GFN1-xTB (tight binding) gives luzonite-type In₀.₂₅Ga₀.₇₅As a unit cell volume of 194.7 Å³ and a number of atoms in the cell of 8. r2SCAN gives orthorhombic AgScS₂ in No. 62 a unit cell volume of 319.7 Å³ and a number of atoms in the cell of 16. PET-OMat-S (machine-learned potential) predicts that cubic Ag₃VSe₄ in No. 215 has a conventional cell volume of 240.8 Å³ and a number of atoms in the cell of 8. PBEsol gives trigonal SrFeO₆I in No. 149 (remark: not the ground state) a conventional cell volume of 124.8 Å³ and a number of formula units Z of 1. LDA gives tetragonal ReAlSn in No. 107 a unit cell volume of 96.24 Å³ and a number of formula units Z of 2. PET-OMat-S (machine-learned potential) gives Fe2PtNi9 in P4/mmm a cell volume V (12 atoms) of 136.6 Å³ and a volume per atom of 11.38 Å³. r2SCAN predicts that La3Rh2Ge4 in C2/m has a volume of the conventional unit cell (Z = 2) of 401.8 Å³. MACE-MPA-0 (machine-learned potential) gives NaRbO2 in Imm2 a conventional cell volume of 163.8 Å³ and a number of formula units Z of 2. PET-OMat-S (machine-learned potential) predicts that tetragonal VAg₈ in No. 139 has a conventional cell volume (Z = 2) of 318.3 Å³. LDA gives W2AlGaS8 in Cm a unit cell volume of 415.8 Å³ and a number of atoms in the cell of 24. r2SCAN+D3(BJ)-ATM+SOC gives PtAg3 in Pm-3m a volume of the conventional unit cell of 65.65 Å³ and a number of atoms in the cell of 4. rev-vdW-DF2 gives monoclinic InSbS in No. 8 a unit-cell volume (12 atoms) of 334.4 Å³ and a volume per atom of 27.87 Å³. r2SCAN gives rhombohedral NaCa₄Ag₂Te₆ in No. 166 a volume of the unit cell (hexagonal axes, Z = 3) of 1199 Å³ and a volume per atom of 30.74 Å³. r2SCAN+U gives trigonal RbNiAsF₆ in No. 143 a cell volume of 153.3 Å³, a number of formula units Z of 1 and a volume per atom of 17.03 Å³. PBEsol predicts that lacunar spinel V₄GeSe₈ has a volume of the conventional unit cell of 1011 Å³ and a number of atoms in the cell of 52. r2SCAN+rVV10 predicts that KTlPb2S3 in P-1 has a cell volume V of 420.8 Å³, a number of formula units Z of 2 and a volume per atom of 30.06 Å³. PBEsol predicts that Rh5Zn4Si in P4/mmm has a cell volume (10 atoms) of 129.8 Å³. r2SCAN+U+rVV10 predicts that triclinic TlCd₂MnBr₈ in No. 2 has a volume of the conventional unit cell of 368.3 Å³ and a number of atoms in the cell of 12. r2SCAN gives CsRb2LuF6 in Pc a conventional cell volume (Z = 2) of 423.6 Å³. r2SCAN gives MgFe7Sc15InS32 in R3m a unit cell volume (hexagonal axes) of 3499 Å³ and a number of formula units Z of 3. LDA gives trigonal Al₆As₅N in No. 157 a unit cell volume of 236.2 Å³ and a number of atoms in the cell of 12. r2SCAN predicts that CaCrF6 in R-3 (remark: doubtful: two programs disagree under PBEsol) has a cell volume (hexagonal axes, 24 atoms) of 343.6 Å³. r2SCAN predicts that Ca2WO5 in C2/c has a volume of the unit cell of 790.4 Å³, a number of atoms in the cell of 64 and a volume per atom of 12.35 Å³. vdW-DF-cx predicts that NbSbS2 in P-6m2 has a conventional cell volume of 82.08 Å³ and a number of formula units Z of 1. PBEsol gives monoclinic GaBAs₂ in No. 8 a conventional cell volume (Z = 8) of 572.8 Å³. MS-PBEl predicts that trigonal AgLiCdO₂ in No. 156 has a volume of the conventional unit cell (Z = 1) of 67.43 Å³. r2SCAN gives orthorhombic Ag₂Te₂O₇ in No. 74 a conventional cell volume (44 atoms) of 563.9 Å³. r2SCAN predicts that monoclinic Zr₂RhIrBi₂ in No. 6 has a volume of the unit cell of 530.6 Å³, a number of formula units Z of 4 and a volume per atom of 22.11 Å³. r2SCAN+rVV10 gives BaSiP2 in I-42d a unit cell volume (16 atoms) of 389.8 Å³. PBEsol predicts that tetragonal RhCoPd₂As₂ in No. 115 has a volume of the conventional unit cell of 85.91 Å³ and a number of atoms in the cell of 6. PET-MAD-S 1.6 (machine-learned potential) gives InGaS2Te in Cc a cell volume (20 atoms) of 576.4 Å³. r2SCAN+rVV10 predicts that triclinic C₁₂H₁₆N₂O₅S in No. 2 has a conventional cell volume of 660.2 Å³ and a number of atoms in the cell of 72.